Simulation summary

Q: What does r2SCAN+U give for SrMnP2O7 (P2_1/c) (600 K)?
A: The third- to second-order force ratio F3/F2 in percent at classical thermal displacements is 18, the 100 × τ_4ph⁻¹/τ_total⁻¹ for heat-carrying modes is 16 and the wave-like tunneling share of κL in percent is 42.

Q: What does r2SCAN+rVV10 give for γ′-GaSe (R-3m) (300 K)?
A: The third- to second-order force ratio F3/F2 in percent at classical thermal displacements is 17, the 100 × τ_4ph⁻¹/τ_total⁻¹ for heat-carrying modes is 9 and the wave-like tunneling share of κL in percent is 0.00.

Task: estimate the r2SCAN+U result for Sr2FeTaO6 (P21/c) (at 600 K).
Answer: third- to second-order force ratio F3/F2 in percent at classical thermal displacements 20, 100 × τ_4ph⁻¹/τ_total⁻¹ for heat-carrying modes 23 and wave-like tunneling share of κL in percent 42

Q: What does r2SCAN give for NbCoSn (F-43m) (at 300 K)?
A: The third- to second-order force ratio F3/F2 in percent at classical thermal displacements is 12, the 100 × τ_4ph⁻¹/τ_total⁻¹ for heat-carrying modes is 3 and the wave-like tunneling share of κL in percent is 1.

Task: estimate the r2SCAN result for triclinic Ca2P2O7·2H2O (300 K).
Answer: third- to second-order force ratio F3/F2 in percent at classical thermal displacements 15

Q: What does r2SCAN give for Ca2CuAlO5 (Ima2) (600 K)?
A: The third- to second-order force ratio F3/F2 in percent at classical thermal displacements is 24, the 100 × τ_4ph⁻¹/τ_total⁻¹ for heat-carrying modes is 14 and the wave-like tunneling share of κL in percent is 33.

Q: What does r2SCAN+U give for CrTiSbO6 (P42nm) (at 300 K)?
A: The third- to second-order force ratio F3/F2 in percent at classical thermal displacements is 13, the 100 × τ_4ph⁻¹/τ_total⁻¹ for heat-carrying modes is 3 and the wave-like tunneling share of κL in percent is 2.

Task: estimate the r2SCAN result for ZnSnGe2O6 (C2/c) (300 K).
Answer: third- to second-order force ratio F3/F2 in percent at classical thermal displacements 16, 100 × τ_4ph⁻¹/τ_total⁻¹ for heat-carrying modes 37 and wave-like tunneling share of κL in percent 43